Simulation summary

When Zr4In3Al (P4/mmm) is calculated with DFT (r2SCAN), the hull distance is 13 meV per atom, the E_coh is 4.64 eV/atom, the DOS at the Fermi level is 0.59 per eV per atom, the γ_band is 11.20 mJ/(mol K²) and the density is 7.19 g cm⁻³.